First-principles data

r2SCAN meta-GGA run on ZnCuLuSe3 in Cmc2_1 finished: volume = 22.7 Å^3/atom
r2SCAN meta-GGA run on IrLuH3 in Pm-3m finished: volume = 9.5 Å^3/atom